Calculated properties

Calculations on ZrSi$_{2}$(010)/WC(10$\bar{1}$1), fit 4 with r²SCAN+rVV10 yield a work of separation (WoS) of 4.84 J m-2, a minimum distance across the interface d$_{min}$ of 2.32 Å and a ΔΦ (ZrSi$_{2}$ relative to WC) of -0.215 eV.
Calculations on SnPO$_{3}$F [P2$_{1}$/c] with r²SCAN+rVV10 yield a formation energy relative to the convex hull of 0.0 meV atom⁻¹, a cohesive energy of 5.02 eV atom⁻¹, a density of 4.14 g/cm³ and a formation enthalpy with spin-orbit coupling of -2.271 eV atom⁻¹.
Calculations on Fm-3m HfN(100) on Fm-3m Cs2ZrCl6(100) with r²SCAN+rVV10 (remark: this method failed a lab check: work of separation) yield a work of separation (WoS) of 0.306 J m-2.
Calculations on Na$_{3}$SiO$_{3}$(OH)·H$_{2}$O [P2$_{1}$/c] with DFT-r2SCAN yield a highest infrared-active longitudinal optical mode frequency of 3219 cm^-1.
Calculations on Sr3ScSn2O9 [P-3m1] with DFT-r2SCAN yield a logarithmic derivative of the magnetic moment with respect to volume of 0.35 and a bulk modulus B of 153 GPa.
Calculations on CsKIrF6 [P312] with DFT-r2SCAN yield a formation energy relative to the convex hull of 53 meV atom⁻¹, a cohesive energy of 3.93 eV atom⁻¹, a density of 3.94 g/cm³ and a formation enthalpy with spin-orbit coupling of -2.412 eV atom⁻¹.
With r²SCAN + SOC, we obtain for electrons in MgScRhO4 [Imma] a max. power factor/τ (Seebeck magnitude ≥ 100 μV/K, T = 300 K) of 9.7 ×10¹⁰ W/(m K² s).
With DFT-r2SCAN, we obtain for Na$_{4}$MgGe$_{2}$Se$_{6}$ [C2] a conduction-band density-of-states effective mass of 1.4 m_e, a N$_{c}$ at room temperature of 4.2e+19 cm⁻³, an energy separation between the two lowest conduction bands of 1.14 eV, a m$_{h}$* of 1.9 m_e, a m$_{dh}$* of 3.5 m_e and a valence band effective density of states N$_{v}$ at room temperature of 1.6e+20 cm⁻³.
With r²SCAN with HSE06 band edges, we obtain for samarium replacing molybdenum in Al$_{2}$MoO$_{6}$ [P4$_{2}$/mnm] (in the growth environment that most promotes this defect) (remark: further charges may be stable) a defect formation energy E^f for a mid-gap Fermi level of 7.86 eV.
With DFT-r2SCAN, we obtain for NaCl-type InAs a C$_{11}$ of 145 GPa, a C$_{12}$ of 35.5 GPa and a C$_{44}$ of 22.7 GPa.
Calculations on Sc$_{3}$InGa$_{2}$N$_{6}$ [P3m1] with r²SCAN+SOC yield a CBM effective mass of 0.38 m_e.
Calculations on rodolicoite (FePO$_{4}$) with Boltzmann equation in r²SCAN+U yield a relative contribution of phonon coherences to the lattice thermal conductivity at room temperature (BTE, r2SCAN+U) of 25.43 % and a r2SCAN+U BTE mode-averaged phonon linewidth normalized by frequency at room temperature of 4.94 %.
Calculations on C$_{10}$H$_{10}$Cl$_{2}$N$_{2}$ [C2/c] with r²SCAN+rVV10 yield a splitting of the top two valence bands of 0.00 eV.
Calculations on La$_{5}$O$_{4}$(SeO$_{3}$)$_{2}$Br$_{3}$ [C2/m] with DFT-r2SCAN yield an enthalpy of formation of -2.76 eV atom⁻¹.
Calculations on GeOsS [Pmn2$_{1}$] with r²SCAN+rVV10 yield a bulk modulus B of 175 GPa.
With DFT-r2SCAN, we obtain for the (1 0 0) surface plane of Ba$_{3}$ZnAl$_{4}$ [Pmmn] (Al termination above Ba$_{3}$ZnAl$_{2}$) a perpendicular relaxation of the outermost aluminum atoms away from the slab's central plane of -0.34 Å.
With DFT-r2SCAN, we obtain for SrAgP [P63/mmc] (at 600 K) a median mean free path of heat-carrying phonons of 6.6 nm, a median phonon group velocity (heat-carrying modes) of 1.9 km/s and a κ-weighted median phonon relaxation time of 3.8 ps.
With DFT-r2SCAN, we obtain for the (0 1 0) surface plane of TiFeB$_{3}$ [Cmcm] a non-dissociative H$_{2}$O adsorption energy with the r2SCAN functional of -0.64 eV.
With DFT-HSE06, we obtain for ordered Sr$_{1.5}$Ca$_{0.5}$H$_{3}$F [Pm] a calculated min. direct gap of 5.24 eV and a calculated band gap with SOC of 4.63 eV.
With r²SCAN+U, we obtain for Sr$_{2}$Mn$_{2}$CmO$_{7}$ [I4mm] a net magnetisation of 0.00 μB per formula unit and a P(E$_{F}$) of 100 %.
With DFT-r2SCAN, we obtain for Sr$_{5}$Zn$_{2}$Sn [I4/mcm] a V/N of 36.1 A^3/atom.
Calculations on Ce$_{5}$Sn$_{3}$ [P6$_{3}$/mcm] with DFT-r2SCAN yield a cohesive energy of 4.43 eV atom⁻¹, a density of 6.75 g/cm³ and a formation enthalpy with spin-orbit coupling of -0.717 eV atom⁻¹.
Calculations on amorphous AlSnInGaO$_{x}$ (Al:Sn:In:Ga = 35:31:20:14) with r²SCAN+rVV10 (remark: a learned potential made the glass) yield an ion-clamped dielectric constant of 3.66 and a relative permittivity ε$_{r}$ (static) of 11.3.
Calculations on PuBrCl$_{2}$ [Cc] with r²SCAN+U yield an avg. Bader charge (Pu) of 2.04 e, an avg. Bader charge (Br) of -0.64 e and an avg. Bader charge (Cl) of -0.70 e.